| Formula | Space group | Theory | DOS at E_F [per eV per atom] |
|---|---|---|---|
| Sr2Pt4BiAs3 | P-4m2, No. 115 | DFT (r2SCAN) | 0.47 |
| CrRhAs2 | Pmc21, No. 26 | DFT (r2SCAN) | 0.38 |
| Ca2PdP2 | C2/m, No. 12 | DFT (r2SCAN) | 0.21 |
| RbCeCu2P2 | P-3m1, No. 164 | DFT (r2SCAN) | 0.28 |
| Hf2CuZn16 | R3m, No. 160 | DFT (r2SCAN) | 0.20 |